We ran PET-OMat-S (machine-learned potential) on CsRb2KH4 [P4/mmm] (-3% biaxial strain in the (001) plane) (remark: without LO-TO splitting) and found that its highest zone-center phonon is 680 cm⁻¹.
When La7Ag2Te2 [Imm2] is calculated with DFT-r2SCAN, the states at Fermi level with spin-orbit coupling is 0.74 per eV per atom.